With DFT-LDA, we obtain for ScInN2 (space group P-4m2) a c13 of 130.4 GPa, a c33 of 175.4 GPa, a c44 of 61.47 GPa, a Hill-averaged Poisson ratio of 0.363, an isotropic aggregate V_P of 6.266 km/s and a transverse sound velocity v_t of the polycrystalline aggregate of 2.907 km/s.